cubic Rb2AgBiF6 (Fm-3m) / r2SCAN / electron density-of-states effective mass: 1.97 mₑ / DOS effective mass md* for holes: 2.26 mₑ / r2SCAN-calculated average mh*: 0.93 mₑ / minimum energy separation to the next conduction band for states near the CBM: 1.49 eV / minimum directional electron effective mass: 0.76 mₑ / m*e along the heaviest axis: 0.76 mₑ
Ruddlesden-Popper Ba2ZrO4 (I4/mmm) / r2SCAN, without spin-orbit coupling, at 300 K / electron density-of-states effective mass: 1.42 mₑ / DOS effective mass md* for holes: 5.50 mₑ